r²SCAN shifted to the HSE06 gap gives monoclinic lanthanum copper tin sulfide (LaCuSnS3) (P2_1/m) a refractive index at long wavelengths of 2.68, an electronic permittivity of 7.16, a refractive index at 589 nm of 2.95, a birefringence at long wavelengths of 0.070, a birefringence at 589 nm of 0.052 and an onset of direct absorption at 1 per μm of 2.59 eV. hybrid DFT (HSE06) predicts that cubic ordered Hf0.25Zr0.75N (Pm-3m) has a theoretical band gap of 0.0 eV.